Compound  Space group  Theory  Result
Cu2ZnMo2O8  P21/c  r²SCAN  unit cell volume (Z = 2) 355.4 Å³
VTi$_{7}$Si$_{8}$O$_{28}$  No. 5  r²SCAN+U  unit cell volume (Z = 2) 969.8 Å³; volume per atom 11.02 Å³